Calculated properties

compound & space group & system & functional & remark & E$_b$ of one added Ni atom [eV] \\
\hline
Fe$_7$Ni$_3$ & #12 & Ni self-interstitial ($\mathrm{Ni_{i}}$) & DFT-r2SCAN & with the framework broken & -2.58 \\